## SrZrF6 (Cmme), interstitial Zr
HSE06 results
remark: further charges may be stable
transition level above valence band (+1/0): 7.42 eV
transition level below conduction band (+1/0): 1.30 eV